Computed values

We ran diffusion Monte Carlo on cohesion (with LDA's fixed nodes) on Se5 Te1 (C2) and found that its DMC cohesive energy is 2.436 eV/atom.